In₂Ti₅N₃ (indium titanium nitride) (R3̄m, rhombohedral) by r²SCAN → resistivity rise at 300 K 0.44 % per K, resistivity at 77 K 4.5 μΩ cm, resistivity of 8nm wire along best of three axes at 300 K 73 μΩ cm, current weighted mean free path at 300 K 3.7 nm, Drude lifetime at 300 K 9.9 fs, electronic thermal conductivity by Wiedemann Franz at 300 K 12 W/(m K)
full-Heusler Ni2HfSn (Fm-3m) by PBEsol+SOC → resistivity rise at 300 K 0.34 % per K, resistivity at 77 K 8.2 μΩ cm, resistivity of 8nm wire along best of three axes at 300 K 53 μΩ cm, current weighted mean free path at 300 K 3.8 nm, Drude lifetime at 300 K 7.4 fs, electronic thermal conductivity by Wiedemann Franz at 300 K 19 W/(m K)
Co3NiSi8 (Pm-3m) by r²SCAN → resistivity rise at 300 K 0.42 % per K, resistivity at 77 K 0.70 μΩ cm, resistivity of 8nm wire along best of three axes at 300 K 23 μΩ cm, current weighted mean free path at 300 K 15 nm, Drude lifetime at 300 K 16 fs, electronic thermal conductivity by Wiedemann Franz at 300 K 86 W/(m K)
La₂InGe₂ (lanthanum indium germanide) (P4/mbm, tetragonal) by r²SCAN → resistivity rise at 300 K 0.35 % per K, resistivity at 77 K 13 μΩ cm, resistivity of 8nm wire along best of three axes at 300 K 49 μΩ cm, current weighted mean free path at 300 K 4.1 nm, Drude lifetime at 300 K 7.7 fs, electronic thermal conductivity by Wiedemann Franz at 300 K 12 W/(m K)